Computed values

Measurements on MgTe (phase not stated) find a density of 3.86 g/cm³ (hexagonal).
Q: What does r²SCAN give for MgTe [Fm-3m]?
A: The a is 5.944 Å, the D_calc is 4.804 g/cm³, the mean nearest-neighbor separation is 2.972 Å and the minimum distance between any two atoms is 2.972 Å.

Task: estimate the GGA-PBEsol result for SnGeO₄ [I4₁md] (+3% biaxial strain in the (001) plane, other dimensions held) (remark: doubtful).
Answer: static εr 55.3

Q: What does GGA-PBEsol give for SrTl₃ [Pm3̄m]?
A: The D_calc is 10.03 g/cm³ and the D(EF) is 0.60 per eV per atom.

Q: What does GGA-PBEsol give for TiCuAl [I4mm]?
A: The volume per atom is 14.1 Å^3/atom.

Task: estimate the r²SCAN result for Y₂C₂As [C2/m].
Answer: magnetic moment per atom 0.00 μB/atom

Task: estimate the r²SCAN+U result for TlCr₂F₆ [C2].
Answer: volume per atom 17.3 Å^3/atom

Q: What does HSE give for RbAg₃TeSe [C2/m]?
A: The theoretical electronic band gap is 0.79 eV.

Q: What does HSE give for NaMgBi [Cmc2₁]?
A: The theoretical electronic band gap is 0.38 eV.

Task: estimate the r²SCAN result for Ca₃MgPd [Pm3̄m].
Answer: solar absorptivity of a planar surface 25 %, plasmonic FOM (−Re ε/Im ε) at 633 nm 2.29, power reflection coefficient at 633 nm 80 %, visible light transmittance of a film 10 nm thick 57 %, polarised reflectance contrast ΔR at 633 nm 0 points and average interband ε2 from 800 to 2500 nm 31.2

Task: estimate the optB86b-vdW result for IrI2F2 [Cmmm].
Answer: D_calc 7.91 g/cm³, formation energy with respect to competing phases -43 meV/atom and D(EF) 0.29 per eV per atom

Q: What does PET-OMat-S (machine-learned potential) give for VZrC2 [P-6m2]?
A: The compression modulus is 190 GPa.

Task: estimate the r²SCAN result for Ru₂Os₃AlB₄ [Pmmm].
Answer: volume per atom 10.9 Å^3/atom

Q: What does MACE-MPA-0 (machine-learned potential) give for copper(I) antimonide [Fm3̄m]?
A: The volume per atom is 15.2 Å^3/atom.

Task: estimate the GGA-PBEsol result for BeAl₂C₂ [P3̄m1].
Answer: me* 0.38 m0

Task: estimate the GGA-PBE result for Sr₂OsO₆ [Fm3̄m].
Answer: magnetic moment per atom 0.00 μB/atom

Task: estimate the DFT-LDA result for TiMoS₃Se [P3m1] (remark: doubtful).
Answer: N(E) within ~0.2 eV of EF 0.212 states/eV per atom